| Formula | Space group | Case | Method | Seebeck coefficient at 300 K and a hole concentration of 10¹⁹ cm⁻³ in the constant relaxation time approximation [μV/K] | Hole conductivity effective mass at 300 K and a carrier concentration of 10¹⁹ cm⁻³ [m0] | p-type complexity factor Nv*K* at 300 K and p = 10¹⁹ cm⁻³ | p-type PF_max (300 K, τ = 10 fs) [μW/(cm K²)] | Maximum p-type power factor along the best axis at 300 K (τ = 10 fs) [μW/(cm K²)] | p-type power factor anisotropy at 300 K (best-axis peak over worst-axis value at the same doping) |
|---|---|---|---|---|---|---|---|---|---|
| Cu2ZnSnS4 (copper zinc tin sulfide) | Pmn2_1 | temperature: 300, bands: hse06, doping: 19 | Boltzmann transport at a constant relaxation time (r2SCAN's bands fitted to HSE06's, with spin-orbit coupling) | 306 | 0.89 | 1.3 | 7.4 | 10.4 | 1.4 |